DFT results

Co2Ga2Y (P4/nmm, No. 129) | r2SCAN with spin–orbit coupling | magnetic anisotropy constant -0.15 MJ/m³ | magnetic anisotropy energy -0.077 meV per magnetic atom
Ca2GaGe3Pt4 (P-4m2, No. 115) | r²SCAN | unscreened plasma energy of free electrons 4.57 eV | least unscreened plasma energy over polarisations 2.64 eV | lowest plasmon 14.20 eV | plasmonic quality −ε1/ε2 at 633 nm 0.78 | sunlight absorbed by an opaque piece 35 % | daylight through a 10 nm film 37 %
PSe2Tb3 (Immm, No. 71) | r²SCAN | bulk modulus 86 GPa
Cl6CsHgSc (P312, No. 149) | r2SCAN+rVV10 | electron mass (in the ab plane) 1.0 m_e | electron mass (along c) 5.5 m_e
Mn2Pb2Y (I4/mmm, No. 139) | HSE (remark: not the ground state) | bulk modulus 54 GPa
MnFe7 (Fm-3m), on the lattice of MnNi7 | r²SCAN | lowest optical phonon at the zone centre (negative if imaginary) 132.8 cm⁻¹
C7H17NO7S (P-1, No. 2) | r2SCAN+rVV10 | energy above hull 171 meV/atom | cohesive energy 4.24 eV/atom | density 1.67 g/cm³
Br8Ca3Tl2 (C2/m, No. 12) | r2SCAN+rVV10 shifted to the HSE06 gap | refractive index at 589 nm (along b) 1.87 | refractive index at 589 nm (at 7° from c) 1.87 | refractive index at 589 nm (nearly perpendicular to the bc plane) 1.91
B2 MnZn, V_{Zn} (q = 0) center, Zn-rich conditions | r²SCAN | formation energy 1.20 eV
F6NaPuRb (P-31c, No. 163) | r²SCAN | energy above hull 73 meV/atom | cohesive energy 4.64 eV/atom | density 4.25 g/cm³ | formation energy with spin-orbit coupling -3.504 eV/atom
Au2Pd6Zr(100) surface (C2/m, No. 12), 12.6 Å slab | r²SCAN | surface energy 1.62 J/m²
Al3BC4Si (R3m, No. 160) | r²SCAN | shear modulus 73 GPa | Young's modulus 191 GPa